First-principles data

With HSE06 hybrid DFT, we obtain for ordered Mg0.875Cd0.125VO2 (space group P-1) a cell volume V (32 atoms) of 315.2 Å³ and a volume per atom of 9.850 Å³. With r2SCAN meta-GGA, we obtain for Cd(OH)F (space group Pmn21) a unit cell volume of 92.00 Å³ and a number of atoms in the cell of 8. With r2SCAN meta-GGA, we obtain for TiRh (space group P4/mmm) a volume of the unit cell (Z = 1) of 29.44 Å³. With SevenNet-l3i5 (machine-learned potential), we obtain for Mo6CoAg (space group Pm-3) a cell volume V of 123.0 Å³ and a number of atoms in the cell of 8. With MACE-MPA-0 (machine-learned potential), we obtain for Ag4ZnCdAl2Te8 (space group C2) a unit cell volume of 1043 Å³, a number of formula units Z of 2 and a volume per atom of 32.61 Å³. Calculations on MnSnBi (space group Fmmm) with MACE-MPA-0 (machine-learned potential) yield a cell volume (Z = 8) of 536.0 Å³ and a volume per atom of 22.33 Å³. Calculations on Cu2MnInF7 (space group Imma) with PBE+U yield a unit cell volume of 639.8 Å³ and a number of atoms in the cell of 44. Calculations on SnGeO2 (space group P4mm) with DFT-LDA yield a cell volume V of 59.48 Å³, a number of formula units Z of 1 and a volume per atom of 14.87 Å³. With rev-vdW-DF2, we obtain for Rh3CuIn4 (space group P4/mmm) a unit cell volume (8 atoms) of 133.4 Å³ and a volume per atom of 16.67 Å³. Calculations on Ag6AsPS6 (space group R3) with DFT (PBEsol) yield a cell volume V (hexagonal axes) of 852.9 Å³ and a number of atoms in the cell of 42. Calculations on β-zinc pyrophosphate with r2SCAN meta-GGA yield a conventional cell volume of 236.6 Å³ and a number of formula units Z of 2. With r2SCAN meta-GGA, we obtain for (H3O)BePO4 (space group Pna21) a volume of the conventional unit cell of 347.2 Å³, a number of atoms in the cell of 40 and a volume per atom of 8.680 Å³. With DFT (PBEsol), we obtain for SrAlLaIn (space group P4mm) a cell volume (4 atoms) of 116.9 Å³. With r2SCAN+D3(BJ)-ATM, we obtain for Nb5Bi (space group Cmmm) a cell volume V of 225.7 Å³ and a number of formula units Z of 2. Calculations on Ho2NBrCl2 (space group C2/m) with r2SCAN+rVV10 yield a volume of the conventional unit cell of 536.2 Å³ and a number of atoms in the cell of 24. With HSE03, we obtain for RbVCl3 (space group P63/mmc) (remark: not the ground state; doubtful: it relaxed to a cell whose proportions differ from the given one's by over 8%) a unit cell volume (Z = 2) of 275.0 Å³. With MACE-MPA-0 (machine-learned potential), we obtain for HfTh3Pd12 (space group P-3m1) a volume of the conventional unit cell (Z = 1) of 289.0 Å³. Calculations on SrPd5Sb3 (space group Cmcm) with r2SCAN meta-GGA yield a unit cell volume of 765.4 Å³, a number of atoms in the cell of 36 and a volume per atom of 21.26 Å³. Calculations on ZnUZr22O24N16 (space group Pm) with r2SCANh yield a conventional cell volume (64 atoms) of 913.3 Å³ and a volume per atom of 14.27 Å³. Calculations on palladium(II) fluoride (PdF2) (space group P21/c) with r2SCAN+rVV10 yield a cell volume V (6 atoms) of 80.46 Å³. Calculations on Al2Cu (space group P-3m1) with WC yield a volume of the unit cell (3 atoms) of 43.34 Å³. Calculations on Li2Ti2VN5 (space group P-1) with r2SCAN meta-GGA yield a unit cell volume of 216.4 Å³ and a number of atoms in the cell of 20. Calculations on nickel digermanide (NiGe2) (space group Fm-3m) with r2SCAN meta-GGA yield a unit-cell volume (Z = 4) of 183.6 Å³ and a volume per atom of 15.30 Å³. Calculations on C15H21Br3 (space group R3) with r2SCAN+rVV10 yield a unit cell volume (hexagonal axes) of 1195 Å³ and a number of atoms in the cell of 117.